a (410)-oriented orthorhombic CaPt4Si2 surface (space group Pnma) was studied in r²SCAN, where its E_vac − E_F equals 4.24 eV.
Within B1WC, orthorhombic PbGe2Si5 (space group Pmm2) (at 2 GPa) is found to have a calculated minimum direct energy gap of 0.799 eV and a median energy of optical excitations of 4.260 eV.
La4RuZn (space group F-43m) was studied in r²SCAN, where its plasma energy equals 1.56 eV, its root-mean-square Fermi velocity equals 1.58 ×10⁵ m/s and its ρ_0 × λ equals 34.1 ×10⁻¹⁶ Ω m².
Within GFN1-xTB (tight binding), tetragonal InAl2P3 (space group I-4m2) (+1% (001) biaxial strain) is found to have an atomic volume of 23.3 Å^3/atom.
The (11-1) surface of LiSnS (space group C2/m) was studied in r²SCAN, where its surface energy σ equals 0.32 J/m².
A P dopant on a Si site (PSi) in tetragonal ordered MgSn0.5Si0.5As2 (space group I-4) was studied in r²SCAN+rVV10 with HSE06 band edges, where its number of unpaired electrons in the +1 charge state equals 0.00, its number of unpaired electrons in the 0 charge state equals 1 and its number of unpaired electrons in the -1 charge state equals 0.00.
HfPtNi2 (space group P4/mmm) was studied in SevenNet-0 (machine-learned potential) (remark: without LO-TO splitting), where its ω_max(Γ) equals 202 1/cm.
Within r²SCAN+rVV10, rhombohedral MnCoAsF (space group R-3m) (remark: the magnetic order is undecided) is found to have a magnetic moment of 1.25 μ_B/atom.